Computed values

Compound	Symmetry	Functional	Incompressibility [GPa]	observed
B1 LiBr	-	DFT-PBEsol	29	bulk modulus = 23.8 GPa (NaCl structure, 298 K, adiabatic)
α-BeO	-	DFT-PBEsol	219	bulk modulus = 212 GPa (wurtzite, isothermal)
ordered Sr0.5Ca0.5SnO3	P4/mmm, #123	rigid-ion Morse (force field)	157	-
K2NiF6	Fm-3m, #225	DFT-PBEsol	24	-